Re3 Se4 Te2 (P3̄m1) | r2SCAN | density of states within about 0.2 eV of the Fermi level 0.743 states/eV per atom
Al3 Ir2 Ni1 Ti3 (P6̄2m), +4.5% biaxial strain in the (0001) plane, other dimensions held | WC | density of states within about 0.2 eV of the Fermi level 0.469 states/eV per atom
ordered Ga₁.₅Al₀.₅PBi (P3m1) | WC | density of states within about 0.2 eV of the Fermi level 0.139 states/eV per atom
Sn2SiC (P3m1), -1% uniaxial strain along [0001] | r2SCAN | density of states within about 0.2 eV of the Fermi level 0.115 states/eV per atom
Ge1 Sb2 Te1 Tl4 (I4̄2m) | r2SCAN | density of states within about 0.2 eV of the Fermi level 0.058 states/eV per atom
Ag2 Mg3 P2 S1 (P4/mmm), at 4 GPa | r2SCAN | density of states within about 0.2 eV of the Fermi level 0.356 states/eV per atom
Ba2 F1 N2 (C2/c), -2% biaxial strain in the (001) plane | r²SCAN+SOC | density of states within about 0.2 eV of the Fermi level 0.352 states/eV per atom
Ga1 Zn1 Zr2 (P4/mmm), on the lattice of Zr2ZnAl | PBEsol | density of states within about 0.2 eV of the Fermi level 0.751 states/eV per atom | mean Fermi velocity 3.500 10⁵ m/s | Drude plasma energy (mean over directions) 4.492 eV | Drude plasma energy (in the basal plane) 5.062 eV | Drude plasma energy (along c) 3.047 eV | resistivity times mean free path, ρλ (mean over directions) 11.20 10⁻¹⁶ Ω m²
L12 PuPd3 (Pm-3m), (111) surface, 4.7 Å film | MS0 | density of states within about 0.2 eV of the Fermi level 6.444 states/eV per atom
Hf1 Ni4 Pt1 (F4̄3m), +3.38% shear strain between [001] and [110] | PBEsol | density of states within about 0.2 eV of the Fermi level 1.004 states/eV per atom | energy relative to the unstrained cell 4.983 meV/atom | shear stress 3.841 GPa
Ni1 Te1 Zn1 (P4/nmm) | HSE06 | density of states within about 0.2 eV of the Fermi level 0.102 states/eV per atom | shear modulus (Hill average) 26.60 GPa | Young's modulus (Hill average) 72.60 GPa | elastic constant C11 144.9 GPa | elastic constant C12 53.48 GPa | elastic constant C13 61.37 GPa
Hg1 In1 P1 Te1 (R3m), +1.5% biaxial strain in the (10-10) plane | SCAN+rVV10 | density of states within about 0.2 eV of the Fermi level 0.036 states/eV per atom
BaGa3Al, (100) film, about 11 Å thick, with Mg for the outermost Al | HISS (remark: doubtful) | density of states within about 0.2 eV of the Fermi level 0.401 states/eV per atom
B2 Fe3 Ho1 (P6/mmm) | r2SCAN (remark: doubtful) | density of states within about 0.2 eV of the Fermi level 1.309 states/eV per atom
Al2 Au8 Mg1 (C2/m), (110) face, 7.7 Å film | LDA (remark: doubtful) | density of states within about 0.2 eV of the Fermi level 0.293 states/eV per atom
Co1 Si3 Zr1 (Cmmm) | HSE06 | density of states within about 0.2 eV of the Fermi level 0.222 states/eV per atom